titanium vanadium sulfide Ti₂VS₄ (#12) | DFT-r2SCAN | magnetization M: 0.00 μB per atom
pyrophanite (MnTiO₃) (#148) | r2SCAN+U | E_f: -2.84 eV atom⁻¹; vs expt.: formation enthalpy = -1355.6 kJ/mol, or -2.81 eV/atom (298 K)
CdGa₄P₄S (#160), point defect F_S | r2SCAN with HSE06 band edges (remark: further charges may be stable) | E_ZPL (electron capture, initial charge 0): 1.20 eV | Franck–Condon relaxation energy on electron trapping by the 0 charge state: 0.42 eV | avg. phonon energy (e⁻ capture at q = 0): 25 meV | S (Huang–Rhys, lower bound) for e⁻ capture at q = 0: 16.6 | classical barrier for nonradiative electron capture in the 0 charge state: 0.37 eV | luminescence band maximum for radiative capture of an electron by the defect with charge 0: 0.79 eV
BaGaAlSe4 (P4/nbm) | r2SCAN+rVV10 | per-axis rms displacement of Ba atoms from equilibrium at 0 K: 0.043 angstrom | per-axis rms displacement of Ga atoms from equilibrium at 0 K: 0.045 angstrom | per-axis rms displacement of Al atoms from equilibrium at 0 K: 0.052 angstrom | per-axis rms displacement of Se atoms from equilibrium at 0 K: 0.045 angstrom